Calculated properties

[DFT-r2SCAN] Fr2AgAuCl6 (100) (I4/mmm), film thickness 3.6 Å: E_vac − E_CBM = 4.9 eV